Cs$_3$Na(CO$_3$)$_2$ in P$\bar{3}$m1, no. 164 / HSE06 / theoretical energy gap: 5.14 eV
Mg$_3$MnN$_4$ in Pmn2$_1$, no. 31 / r2SCAN / shear modulus of elasticity: 53.2 GPa / Young's modulus: 141 GPa / Poisson ratio (ν): 0.32 / mass density: 3.19 g cm⁻³ / bulk modulus B: 133 GPa / universal anisotropy: 0.08
RuPSe in P21/c / HSE06 with spin–orbit coupling / intrinsic electrical conductivity in the most conductive direction divided by the relaxation time at 600 K: 0.0044 ×10¹⁸ per Ω m s / intrinsic electrical conductivity in the most conductive direction divided by the relaxation time at 900 K: 0.11 ×10¹⁸ per Ω m s / undoped σ/τ along the second-best conducting axis at 600 K: 0.0014 ×10¹⁸ per Ω m s / undoped σ/τ along the second-best conducting axis at 900 K: 0.034 ×10¹⁸ per Ω m s / undoped σ/τ along the least conducting axis at 600 K: 0.0012 ×10¹⁸ per Ω m s / undoped σ/τ along the least conducting axis at 900 K: 0.031 ×10¹⁸ per Ω m s
(101) Mn$_7$ZnN$_2$ surface in P4/mmm, no. 123, top layer half a plane of MnZn, then Mn$_2$N / r2SCAN / outward relaxation of surface Mn atoms relative to the slab center: 0.03 Å / outward relaxation of surface Zn atoms relative to the slab center: -0.30 Å
UMn$_2$Ge$_2$ in I4/mmm, no. 139 / r2SCAN / unscreened Drude plasma frequency ħω_p: 1.94 eV / position of the lowest plasmon resonance: 15.81 eV / total solar absorptance of an opaque surface: 51 % / visible light transmittance of a 10 nm film: 26 % / average imaginary part of the interband relative permittivity (800–2500 nm): 26
Li$_2$B$_6$O$_9$F$_2$ in Cc, no. 9, interstitial O / r2SCAN with HSE06 band edges / donor level (+/0) above E$_v$: 1.59 eV / donor level (+/0) below E$_c$: 6.52 eV / acceptor level (0/-) above E$_v$: 2.96 eV / acceptor level (0/-) below E$_c$: 5.15 eV
Ag$_2$Al$_2$Te$_3$S in C2, no. 5 / HSE06 / theoretical E$_g$^dir: 2.16 eV / theoretical fundamental gap including spin–orbit effects: 2.03 eV / theoretical minimum direct band gap with spin-orbit coupling: 2.03 eV
LiCuTe in F$\bar{4}$3m, no. 216 / HSE06 / theoretical energy gap: 2.24 eV
Rb3Ac2PaTe6 in C2/m / r2SCAN+rVV10 / modulus of the Pa atomic spin moment with SO coupling: 1.41 μB
Rb$_2$PmDySe$_4$ in P2/m, no. 10 / r2SCAN+rVV10 / Rb 4p orbital occupancy per atom: 6.0 / barycentre of the filled part of the Rb 4p band referenced to the valence band edge E$_v$: -10.44 eV / Pm 5d orbital occupancy per atom: 1.8 / Dy 5d orbital occupancy per atom: 1.8 / Se 4p orbital occupancy per atom: 4.9 / barycentre of the filled part of the Se 4p band referenced to the valence band edge E$_v$: -1.47 eV
CuMn$_2$InSe$_4$ in I$\bar{4}$2m, no. 121 / r2SCAN+rVV10 (remark: without LO-TO splitting) / highest-frequency Γ mode without LO–TO splitting: 233 cm⁻¹
Ba$_2$BiTaO$_6$ in R$\bar{3}$, no. 148 / r2SCAN / energy above the ground-state hull: 10 meV/atom / atomisation energy per atom: 5.91 eV atom⁻¹ / mass density: 8.01 g cm⁻³ / formation energy per atom including spin-orbit coupling: -2.717 eV atom⁻¹